First-principles data

Formula	Theory	Unscreened plasma energy of free electrons [eV]	Lowest plasmon [eV]	Plasmonic quality −ε1/ε2 at 633 nm	Sunlight absorbed by an opaque piece [%]	Daylight through a 10 nm film [%]	Mean interband ε2 from 800 to 2500 nm
L12 VCo3	r2SCAN	4.27	12.31	0.03	34	10	51